IrPdAl4 [C2/m]
functional: PBEsol+DMFT
electronic heat capacity coefficient γ: 3.372 mJ/(mol K²)

amorphous Si0.58Y0.37Al0.05O0.822N0.646
functional: r2SCAN+rVV10
remark: a learned potential made the glass
vibrational entropy at 300 K: 1.85 k_B per atom
zero-point energy: 90.6 meV/atom

Cu2Ga4La3 [Cm, no. 8]
functional: r2SCAN
energy above hull: 30 meV/atom
cohesive energy: 4.02 eV/atom
states at Fermi level: 0.47 per eV per atom
unenhanced Sommerfeld coefficient: 9.99 mJ/(mol K²)
density: 6.93 g/cm³

B2Mn4TaTi [Amm2, no. 38], [100] axis strained uniaxially by +0.8%
functional: PBEsol+DMFT
electronic heat capacity coefficient γ: 32.744 mJ/(mol K²)

BaGa6La2 [P6/mmm, no. 191]
functional: r2SCAN
energy above hull: 39 meV/atom
cohesive energy: 3.69 eV/atom
states at Fermi level: 0.58 per eV per atom
unenhanced Sommerfeld coefficient: 12.33 mJ/(mol K²)
density: 6.06 g/cm³

Y3Fe4Ga4 [I-43m]
functional: PBEsol+DMFT
electronic heat capacity coefficient γ: 52.89 mJ/(mol K²)

Pd2ScSn2 [Pmmn, no. 59]
functional: r2SCAN
energy above hull: 12 meV/atom
cohesive energy: 4.47 eV/atom
states at Fermi level: 0.33 per eV per atom
unenhanced Sommerfeld coefficient: 3.85 mJ/(mol K²)
density: 8.11 g/cm³
formation energy with spin-orbit coupling: -0.712 eV/atom

Hf2VSnS8 [P2/m]
functional: PBEsol+DMFT
electronic heat capacity coefficient γ: 33.22 mJ/(mol K²)

MgCu2-type Ni2Y
functional: PBEsol+DMFT
electronic heat capacity coefficient γ: 3.255 mJ/(mol K²)

CaCo2Si2 [I4/mmm, no. 139]
functional: PBEsol+DMFT
electronic heat capacity coefficient γ: 5.485 mJ/(mol K²)

Al2Ir3Mn [P-3m1, no. 164]
functional: r2SCAN
energy above hull: 0.0 meV/atom
cohesive energy: 6.16 eV/atom
states at Fermi level: 0.23 per eV per atom
unenhanced Sommerfeld coefficient: 3.30 mJ/(mol K²)
density: 13.93 g/cm³
formation energy with spin-orbit coupling: -0.840 eV/atom

BaPd [Cmcm, no. 63]
functional: r2SCAN
energy above hull: 9 meV/atom
cohesive energy: 3.65 eV/atom
states at Fermi level: 0.14 per eV per atom
unenhanced Sommerfeld coefficient: 0.66 mJ/(mol K²)
density: 6.61 g/cm³